Computed values

| crystal | space group | method | result |
|---|---|---|---|
| monoclinic Dy2O3 | C2/m | r²SCAN | mean Bader charge (Dy) 2.15 e; mean Bader charge (O) -1.43 e |
| Pd2RhCr | P4/mmm, #123 | r²SCAN | mean Bader charge (Cr) 1.03 e; mean Bader charge (Rh) -0.32 e; mean Bader charge (Pd) -0.35 e |